First-principles data

CaWO4 (space group I41/a), +2.25% shear strain between [001] and [110] | SOGGA | energy relative to the unstrained cell 0.559 meV/atom | shear stress 0.620 GPa
Ba<sub>6</sub>AgAu<sub>5</sub> (space group Immm) | DFT-r2SCAN | resistivity times mean free path along worst axis 13.8 ×10⁻¹⁶ Ω m²
SrCd2Cl6 (space group P-31m) | r2SCAN+rVV10 | nearest neighbours (Cd–Cl) 2.62 Å | nearest neighbours (Sr–Cl) 2.90 Å
As2Se3 (space group P-31c) | r2SCAN+rVV10 | interband ε2 (3 eV) 25 | interband ε2 (5 eV) 6.9
CaFeSi (space group P4/nmm) | DFT-r2SCAN | sunlight absorbed by an opaque piece 50 % | daylight through a 10 nm film 30 % | mean interband ε2 from 800 to 2500 nm 20
VTa<sub>2</sub>NbC<sub>4</sub> (11-20) surface (space group R3m), 6.2 Å film | DFT-HSE06 (remark: doubtful: it includes the strain energy of another functional's geometry) | surface energy 3.39 J/m²
La<sub>3</sub>In<sub>2</sub>Al<sub>4</sub> (space group C2/m) | DFT-r2SCAN | resistivity times mean free path along worst axis 30.4 ×10⁻¹⁶ Ω m²
MnCo<sub>5</sub> (space group Cmmm) | DFT-r2SCAN | volume 11.3 Å³ per atom
HfAuGe<sub>2</sub> (space group P4/nmm) | DFT-r2SCAN | states at the Fermi level 0.36 per eV per atom
HfTeS<sub>4</sub> (space group C2/m) | r2SCAN+rVV10 | bulk modulus 35 GPa
LiMnCrF<sub>6</sub> (space group P-31c) | r2SCAN+U | calculated least direct gap 3.56 eV
CsAgPtBr<sub>6</sub> (space group P312) | r2SCAN+rVV10 | energy above hull 106 meV/atom | cohesive energy 2.82 eV/atom | density 4.60 g/cm³ | formation energy with spin-orbit coupling -0.714 eV/atom
Cs<sub>2</sub>BeTiS<sub>4</sub> (space group Fddd) | r2SCAN+rVV10 | electron mass (along a) 0.85 m_e | electron mass (along b) 3.4 m_e | electron mass (along c) 3.7 m_e
Pt2Mo-type MoNi<sub>2</sub> | DFT-r2SCAN | shear modulus 103 GPa | Young's modulus 272 GPa | Poisson ratio 0.32 | density 9.83 g/cm³ | hydrostatic bulk modulus 257 GPa | universal anisotropy index 1.3
Cs<sub>3</sub>Li<sub>2</sub>NpBr<sub>9</sub> (space group P-3m1) | r2SCAN+rVV10 | calculated least direct gap 1.47 eV | calculated band gap with spin-orbit coupling 1.32 eV
ScZr<sub>3</sub>Sb<sub>2</sub> (space group I4mm), at 300 K | DFT-r2SCAN | cubic forces at classical thermal displacements percent of harmonic 14 | four phonon percent of heat carrying phonons scattering 7 | tunnelling percent of conductivity 2
AgPd(SO<sub>4</sub>)<sub>2</sub> (space group C2/m), at 300 K | DFT-r2SCAN | lattice thermal conductivity within one 100 nm grain (c) 0.86 W/(m K)
Hf3ZrS2 (space group P-3m1) | DFT-HSE06 | density of states within about 0.4 eV of the Fermi level 0.242 states/eV per atom | energy of mixing from Zr2S and Hf2S in the P-3m1 structure 0.480 meV/atom
Nb<sub>4</sub>NiGe (space group P4/mcc) | DFT-r2SCAN | formation energy -0.30 eV per atom
KY<sub>3</sub>F<sub>10</sub> (space group Fm-3m) | DFT-r2SCAN | isochoric specific heat at 298 K 0.612 J/(g K)
Cr<sub>2</sub>NiIr (space group P4/mmm) | DFT-r2SCAN | field gradient Vzz (Cr) 1.57 ×10²¹ V/m² | quadrupole coupling size (Cr) 5.70 MHz | highest NQR line (Cr) 2.86 MHz | field gradient Vzz (Ni) 0.25 ×10²¹ V/m² | field gradient's asymmetry (Ni) 0.00
cubic MgAl<sub>2</sub>O<sub>4</sub>(111) on top of orthorhombic LaFeO<sub>3</sub>(110), lattice match 3 | r2SCAN+rVV10 with HSE06 band edges | valence offset (film less substrate) -0.993 eV | conduction offset (film less substrate) 2.62 eV
m-zirconium oxide, Mg–Si defect pair (MgZr–SiZr) | DFT-HSE06 (remark: the host may rearrange around Mg_Zr–Si_Zr(+1); a lower state of Mg_Zr–Si_Zr(+1) may be missing) | binding energy (positive if they attract) (Mg_Zr(0) + Si_Zr(+1) → Mg_Zr–Si_Zr(+1)) 1.02 eV
Sc<sub>8</sub>As<sub>3</sub>Te<sub>4</sub>Se (space group R-3m) | DFT-r2SCAN | colour CIELAB (L*) 61 | colour CIELAB (a*) 0.00 | colour CIELAB (b*) 1 | colour CIELAB (C*) 1